First-principles data

When Nd2AlGe6 [C2/m] is calculated with r2SCAN, the formation energy per atom is -0.49 eV/atom. When Ba2Cu3InGe4 [P-4m2] is calculated with r2SCAN, the Ba 5d projected DOS at the Fermi level (states/eV per Ba atom) is 0.31, the Cu 3d projected DOS at the Fermi level (states/eV per Cu atom) is 0.15, the In 5s projected DOS at the Fermi level (states/eV per In atom) is 0.030, the In 5p projected DOS at the Fermi level (states/eV per In atom) is 0.10, the Ge 4s projected DOS at the Fermi level (states/eV per Ge atom) is 0.030 and the Ge 4p projected DOS at the Fermi level (states/eV per Ge atom) is 0.47.